MoOsC (P63mc), dilute Cu dopant; r2SCAN; enthalpy of dissolution per Cu atom: 1.93 eV; E_sol(Cu) at the solubility limit: 1.93 eV; volume change per Cu solute atom: -1.9 Å³; excess of the dissolution enthalpy at saturation over its element-referenced value: 0.00 eV
PaBC (Cmcm), dilute Cu dopant; r2SCAN; enthalpy of dissolution per Cu atom: 1.32 eV; E_sol(Cu) at the solubility limit: 1.32 eV; volume change per Cu solute atom: 8.2 Å³; excess of the dissolution enthalpy at saturation over its element-referenced value: 0.00 eV